DFT results

Al_Mg in magnesium aluminate spinel was studied in r2SCAN with HSE06 band edges (remark: further charges may be stable), where its (+/0) charge transition level above the VBM equals 7.09 eV and its (+/0) charge transition level below the CBM equals 0.09 eV.